{"formula": "wolframite-type GaTaO4", "sg": "P2/c", "case": "temperature: 300", "xc": "r²SCAN", "lattice thermal conductivity along c at 300 K by the Boltzmann equation in r2SCAN [W/(m K)]": 11.73}
{"formula": "ordered WSe₀.₅S₁.₅", "sg": "P6₃/mmc, hexagonal", "xc": "r2SCAN+D4", "lattice thermal conductivity in r2SCAN with dispersion forces at 300 K in the best direction [W/(m K)]": 75.6}
{"formula": "BiB₂Se₆", "sg": "P1, triclinic", "xc": "r2SCAN+rVV10", "density [g/cm³]": 4.75, "energy above competing phases [meV/atom]": 28, "cohesive energy [eV/atom]": 3.69, "states at Fermi level [per eV per atom]": 0.02}
{"formula": "MnBi₂Te₄", "sg": "R-3m, rhombohedral", "xc": "r²SCAN", "remark": "in its own antiferromagnetic order", "net magnetic moment [μB/atom]": 0.00}
{"formula": "BaKHI₂", "sg": "P4/nmm, tetragonal", "xc": "HSE", "calculated least direct gap [eV]": 4.08, "calculated band gap with spin-orbit coupling [eV]": 3.96, "calculated least direct gap with spin-orbit coupling [eV]": 3.96}
{"formula": "AgPtCaSr", "sg": "Amm2, orthorhombic", "xc": "r²SCAN", "colour CIELAB (L*)": 75, "colour CIELAB (a*)": 3, "colour CIELAB (b*)": 4, "colour CIELAB (C*)": 5}
{"formula": "BiAu₉Ca₂", "sg": "R-3m, rhombohedral", "xc": "r²SCAN", "states at the Fermi level [per eV per atom]": 0.25}
{"formula": "Pb₅K₂Cl₁₂", "sg": "C2/m, monoclinic", "xc": "r2SCAN+rVV10", "field gradient Vzz (K) [×10²¹ V/m²]": -1.19, "field gradient's asymmetry (K)": 0.97, "quadrupole coupling size (K) [MHz]": 1.73, "highest NQR line (K) [MHz]": 0.993}